First-principles data

* ScGa4N5 in No. 119: PET-OMat-S+D3(BJ) (machine-learned potential) unit cell volume 241.2 Å³, number of atoms in the cell 20, volume per atom 12.06 Å³
* cubic boron arsenide: SCAN unit cell volume (Z = 4) 109.1 Å³
* ErZrSbO5 in No. 2: r²SCAN unit cell volume (Z = 4) 459.8 Å³, volume per atom 14.37 Å³
* WMo in P4/nmm: LDA unit cell volume (4 atoms) 60.67 Å³
* Li6NI3 in No. 164: PBEsol+D3(BJ) unit cell volume (Z = 1) 183.4 Å³
* Sc2HfZr4Ti in P4/mmm: r²SCAN unit cell volume (8 atoms) 181.6 Å³
* SrCaAuAsO6 in No. 8: r²SCAN unit cell volume (20 atoms) 255.0 Å³
* Mg4CdZnO6 in No. 164: AM05 unit cell volume (12 atoms) 122.0 Å³
* MgTe (magnesium telluride) in No. 136: r²SCAN unit cell volume 281.2 Å³, number of atoms in the cell 8, volume per atom 35.14 Å³
* LiAc2SbS6 in No. 14: r²SCAN unit cell volume 474.4 Å³, number of formula units Z 2
* Mn3Co in No. 123: PBEsol (remark: doubtful) unit cell volume (Z = 1) 44.28 Å³
* LiBa2AuO4 in No. 123: r²SCAN unit cell volume (Z = 1) 128.0 Å³, volume per atom 16.00 Å³
* Tl2HgSnTe4 in No. 121: r²SCAN+rVV10 unit cell volume (Z = 2) 523.7 Å³
* CdSnO3 in R3c: PBEsol unit cell volume (hexagonal axes, Z = 6) 372.5 Å³
* Cs2AlH3F2 in Amm2: SevenNet-l3i5 (machine-learned potential) unit cell volume 357.8 Å³, number of formula units Z 2
* Co2Ru3Si10 in I4/mmm: r²SCAN+rVV10 unit cell volume 413.9 Å³, number of atoms in the cell 30